Computed values

We ran PBEsol on Al2 N5 Sc3 (space group Immm) and found that its unit-cell volume is 201.9 Å³ and its number of formula units Z is 2.